DFT results

1. ordered LaP₀.₅As₀.₅ (P4/mmm): r2SCAN+D4 unit cell volume 114.4 Å³, number of atoms in the cell 4
2. Pt5 Rh1 (C2/m): BLYP volume of the conventional unit cell 196.6 Å³, number of formula units Z 2, volume per atom 16.38 Å³
3. Ag1 Al8 Ti2 (P4/mmm): DFT (r2SCAN) unit cell volume 180.8 Å³, number of atoms in the cell 11, volume per atom 16.44 Å³
4. Co1 Pt3 (Pmmn): EAM (force field) cell volume 112.2 Å³, number of formula units Z 2
5. ordered HgS₀.₅Se₀.₅ (P3m1): revPBE unit cell volume (4 atoms) 119.1 Å³, volume per atom 29.76 Å³
6. LaZn5 (P6/mmm): DFT (r2SCAN) volume of the unit cell 107.1 Å³, number of atoms in the cell 6, volume per atom 17.85 Å³
7. B2 C2 Mg1 (Cmce): DFT (r2SCAN) volume of the unit cell 760.8 Å³, number of formula units Z 16
8. Na4CuHgO3 (P4/mmm): DFT (r2SCAN) volume of the conventional unit cell (Z = 1) 133.4 Å³
9. Ge1 Li2 Te4 Tl2 (Fmm2): r2SCAN+rVV10 volume of the unit cell 1045 Å³, number of atoms in the cell 36
10. Ge8 Pb1 Si3 (P3m1): GFN1-xTB (tight binding) unit cell volume (Z = 1) 300.6 Å³, volume per atom 25.05 Å³
11. Co2 Cu1 Sc4 (R-3m): r2SCAN+rVV10 volume of the conventional unit cell (hexagonal axes, Z = 3) 358.5 Å³, volume per atom 17.07 Å³
12. Au2 Pd1 V2 (C2/m): DFT (r2SCAN) volume of the unit cell (10 atoms) 157.8 Å³